At the DFT (PBEsol) level, a neutral Ti-on-W antisite in HfWTi3C5 (space group R3m) (40-atom cell) shows a density of states within about 0.4 eV of the Fermi energy of 0.237 states/eV per atom.